DFT results

* tetragonal lanthanum vanadate, Si atom occupying a vanadium lattice site: r2SCAN, against HSE06's band edges ionisation energy of the defect's deepest level with respect to the closer band edge 1.57 eV, acceptor energy level EA measured from the top of the valence band 1.57 eV, classical energy barrier to non-radiative capture at the defect 0.67 eV, acceptor-related photoluminescence band maximum ħω_max 1.80 eV